r²SCAN+rVV10 run on orthorhombic K2Ag2ZrSe4 in C222 finished: net moment = 0.00 μB/formula unit
r²SCAN+rVV10 run on KFe2P2 in I4/mmm finished: magnetic moment = 0.00 μB per formula unit
PBE+U run on tetragonal LiMg6CrO8 in P4/mmm (remark: other calculations of this phase find no net moment) finished: magnetic moment = 2.99 μB per formula unit
r²SCAN run on Sr3Sc3Sb4 in P21/m (remark: the magnetic order is undecided) finished: net moment per formula unit = 0.00 μB
r²SCAN+rVV10 run on orthorhombic Y6GeS4 in Cmcm finished: total magnetic moment = 0.00 μB per formula unit
r²SCAN+U+rVV10 run on K2NiPdCl6 in Fm-3m finished: total spin moment per formula unit = 0.00 μB
r²SCAN run on rhombohedral HgCd2O3 in R-3m finished: magnetic moment = 0.00 μB/formula unit
r²SCAN run on tetragonal PrNiSb2 in P4/nmm (remark: 4f moments left out) finished: magnetic moment = 0.00 μB/formula unit
r²SCAN run on C15 Laves phase BaPd2 in Fd-3m finished: total spin moment = 0.00 μB per formula unit
r²SCAN run on Co5Ni7 in P4/mmm finished: total spin moment = 14.41 μB per formula unit
rVV10 run on WV2SnS8 in P2/m (remark: another spin order may be lower) finished: total magnetic moment = 2.00 μB/formula unit
r²SCAN+rVV10 run on rhombohedral Li2HgSn2F12 in R-3 finished: total magnetic moment per formula unit = 0.00 μ_B
r²SCAN run on orthorhombic CaNi5GaSi2 in Cmcm finished: magnetic moment = 0.00 μB per formula unit
PBE run on tetragonal BaMgGe in P4/nmm finished: magnetic moment per formula unit = 0.00 μB
r²SCAN run on tetragonal CaNiO2 in P4/mmm finished: total spin moment = 0.00 μB/formula unit
r²SCAN+rVV10 run on orthorhombic AlI2Br in Cmc21 finished: total magnetic moment per formula unit = 0.00 μ_B